DFT results

CoAsS (P213) | DFT-r2SCAN | band gap pressure coefficient: 6.5 meV/GPa | theoretical bandgap volume deformation potential α$_V$: -0.92 eV | theoretical dE_g^dir/d ln V: -0.83 eV | bulk modulus of elasticity: 142 GPa